{"formula": "Ga₆Al₂N₃As₅", "sg": "P1, triclinic", "case": "P on the N site (P_N) (site 2 of 3), 1 in 6", "xc": "SevenNet-0 (machine-learned potential)", "substitution energy E_sub [eV]": -0.32}
{"formula": "KH3Cu2S2O10", "sg": "C2/m", "case": "Au substituting for Cu, 1 in 4", "xc": "r2SCAN", "remark": "doubtful", "substitution energy E_sub [eV]": 2.51}
{"formula": "Na2TcI6", "sg": "R-3", "case": "Te substituting for I, 1 in 24", "xc": "rVV10", "substitution energy E_sub [eV]": 0.99}
{"formula": "gamma-titanium aluminide", "sg": "P4/mmm, tetragonal", "case": "Y on the Ti site (Y_Ti), 1 in 16", "xc": "PBEsol", "substitution energy E_sub [eV]": 0.91}
{"formula": "SrAuAs", "sg": "P-6m2", "case": "Zn substituting for Au (site 2 of 2), 1 in 12", "xc": "r²SCAN+SOC", "remark": "doubtful: it includes the strain energy of another functional's geometry", "substitution energy E_sub [eV]": 0.81}
{"formula": "ordered In₀.₂₅Al₀.₇₅P₀.₅As₀.₅", "sg": "Cm, monoclinic", "case": "O on the P site (O_P) (next to 3 Al and 1 In), 1 in 8", "xc": "r²SCAN+D3(BJ)", "substitution energy E_sub [eV]": -1.58}
{"formula": "SmBi₂O₄Cl", "sg": "P4/mmm, tetragonal", "case": "S on the Cl site (S_Cl), 1 in 4", "xc": "r2SCAN", "remark": "doubtful: the cell isn't fully relaxed", "substitution energy E_sub [eV]": 2.80}
{"formula": "Sc₂Se₂Te", "sg": "Immm, orthorhombic", "case": "Sb on the Te site (Sb_Te), 1 in 9", "xc": "r²SCAN+rVV10", "substitution energy E_sub [eV]": 1.79}
{"formula": "Mg3V2O8", "sg": "Cmce", "case": "Se substituting for Mg (site 2 of 2), 1 in 6", "xc": "HSE06", "substitution energy E_sub [eV]": 7.87}
{"formula": "Cu2HgSiSeTe3", "sg": "Cm", "case": "In substituting for Hg, 1 in 4", "xc": "optPBE-vdW", "remark": "doubtful: it includes the strain energy of another functional's geometry", "substitution energy E_sub [eV]": -0.16}
{"formula": "GaSH", "sg": "P1, triclinic", "case": "As on the S site (As_S) (site 1 of 2), 1 in 8", "xc": "r²SCAN+D3(BJ)", "substitution energy E_sub [eV]": 2.32}
{"formula": "FeSi-type cobalt monosilicide", "case": "Bi on the Co site (Bi_Co), 1 in 16", "xc": "SevenNet-0 (machine-learned potential)", "substitution energy E_sub [eV]": 6.01}
{"formula": "Co₉AgCu₂", "sg": "C2/m, monoclinic", "case": "Pt on the Cu site (Pt_Cu), 1 in 8", "xc": "r²SCAN+rVV10", "remark": "doubtful: it includes the strain energy of another functional's geometry", "substitution energy E_sub [eV]": -0.66}
{"formula": "potassium dititanate", "sg": "C2/m, monoclinic", "case": "S on the O site (S_O) (next to 1 Ti), 1 in 20", "xc": "HSE06", "substitution energy E_sub [eV]": 2.41}
{"formula": "CoWP₂", "sg": "P6₃/mmc, hexagonal", "case": "Cu on the Co site (Cu_Co), 1 in 8", "xc": "r²SCAN-L", "remark": "doubtful: it includes the strain energy of another functional's geometry", "substitution energy E_sub [eV]": 1.17}
{"formula": "RbKAuSb", "sg": "Amm2, orthorhombic", "case": "Si on the Sb site (Si_Sb) (10-fold site), 1 in 8", "xc": "HSE06", "substitution energy E_sub [eV]": 1.96}